Crystal; Symmetry; Method; Remark; Result
Mn₁₁GaGe₁₁O₃₆B; P1, no. 1; r2SCANh; the magnetic order is undecided; total spin moment 5.00 μB/formula unit
BeP₂; P4₁2₁2, no. 92; r2SCAN meta-GGA; -; total magnetization per formula unit 0.00 μB
Mn₂Se₃; C2/m, no. 12; r2SCAN meta-GGA; -; magnetic moment per formula unit 8.0 μB
Ir9Cu; R-3m; DFT (PBE); -; net magnetic moment 0.00 μB/formula unit
WHgI₆; P1̄, no. 2; r2SCAN+rVV10; -; total magnetic moment per formula unit 0.00 μB
CoMn₂Si; I4/mmm, no. 139; DFT-LDA; -; total spin moment 3.0 μB per formula unit
SnPtNi₁₄; Amm2, no. 38; r2SCAN meta-GGA; -; magnetic moment 9.64 μB per formula unit
VSrO₂; C2/m, no. 12; PBEsol+U; -; magnetic moment 0.00 μB/formula unit
KMgVBr6; C2/c; r2SCAN+U+rVV10; -; magnetic moment 2.00 μB/formula unit
GaRb₃P₂; Immm, no. 71; r2SCAN meta-GGA; -; magnetic moment per formula unit 0.00 μB
Re₂Mo₃Ba₃Cs₂O₂₀; I4₁/a, no. 88; r2SCAN meta-GGA; -; total magnetization per formula unit 0.00 μB
SnVW₂S₈; Imm2, no. 44; r2SCAN meta-GGA; another spin order may be lower; total spin moment per formula unit 1.27 μB